When HfTaGe in Pnma is calculated with DFT-r2SCAN, the unit-cell volume (12 atoms) is 217.0 Å³ and the volume per atom is 18.08 Å³.

When PtTe2 in P-3m1 is calculated with PET-MAD-S 1.6 (machine-learned potential), the unit-cell volume is 79.64 Å³, the number of atoms in the cell is 3 and the volume per atom is 26.55 Å³.

When CsCl-type AuLu is calculated with SevenNet-l3i5 (machine-learned potential), the unit-cell volume (Z = 1) is 44.11 Å³.

When rutile HfO2 is calculated with SevenNet-l3i5 (machine-learned potential), the unit-cell volume is 76.33 Å³ and the number of formula units Z is 2.

We ran DFT-r2SCAN on orthorhombic VW2Fe4Ga in Pmmm (remark: doubtful) and found that its unit-cell volume is 105.9 Å³ and its number of atoms in the cell is 8.

When orthorhombic CrB is calculated with DFT-r2SCAN, the unit-cell volume is 66.16 Å³ and the number of formula units Z is 4.

We ran DFT-r2SCAN on L12 Mg3Sn and found that its unit-cell volume (4 atoms) is 87.94 Å³ and its volume per atom is 21.99 Å³.

When hexagonal MgV2Se3 in P6_3/mcm is calculated with r²SCAN+rVV10, the unit-cell volume (12 atoms) is 226.8 Å³.

We ran DFT-r2SCAN on trigonal Cd7MgS6Se2 in P3m1 and found that its unit-cell volume is 415.3 Å³ and its number of atoms in the cell is 16.

We ran DFT-HSE06 on MgZnAl2GeTe3 in P21 and found that its unit-cell volume (Z = 2) is 463.8 Å³.

We ran vdW-DF3-opt2 on Sr6Pb12(OH)4S15Br2 in C2/m and found that its unit-cell volume (Z = 2) is 2081 Å³ and its volume per atom is 24.20 Å³.

When orthorhombic Cs2ZnCl2F2 in Pnma is calculated with r²SCAN+rVV10, the unit-cell volume (Z = 4) is 717.6 Å³.

We ran PET-OMat-S (machine-learned potential) on orthorhombic InGa2Y3N6 in Amm2 and found that its unit-cell volume is 366.0 Å³ and its number of formula units Z is 2.

We ran DFT-r2SCAN on EuNi4Au in F-43m and found that its unit-cell volume (24 atoms) is 342.7 Å³.

We ran revPBE on rutile ZnF2 in P42/mnm and found that its unit-cell volume is 76.22 Å³ and its number of formula units Z is 2.

When orthorhombic RuBi2 in Pnnm is calculated with PET-MAD-S 1.6 (machine-learned potential), the unit-cell volume (Z = 2) is 144.1 Å³.

When tetragonal AgInGeSe4 in I-4 is calculated with r²SCAN+rVV10, the unit-cell volume (14 atoms) is 363.3 Å³.

When orthorhombic LaPtAlGe in Cmcm is calculated with DFT-PBEsol, the unit-cell volume (16 atoms) is 329.4 Å³.

We ran r²SCAN+U+rVV10 on triclinic Co2P3O10 in P-1 and found that its unit-cell volume is 369.6 Å³, its number of atoms in the cell is 30 and its volume per atom is 12.32 Å³.

We ran DFT-r2SCAN on trigonal MgAl2Ge2 in P-3m1 and found that its unit-cell volume is 98.25 Å³ and its number of formula units Z is 1.

When monoclinic In4Al2B2Sb3As5 in Pm is calculated with DFT-r2SCAN, the unit-cell volume (Z = 1) is 402.2 Å³.

We ran PBE0 on tetragonal CdMoTeO6 in P-42_1m and found that its unit-cell volume is 260.6 Å³, its number of atoms in the cell is 18 and its volume per atom is 14.48 Å³.

We ran DFT-r2SCAN on hexagonal MnFe2Co3 in P-62m and found that its unit-cell volume (6 atoms) is 68.76 Å³.

When CoGeO3 in R-3 is calculated with r²SCAN+U, the unit-cell volume (hexagonal axes) is 296.7 Å³ and the number of formula units Z is 6.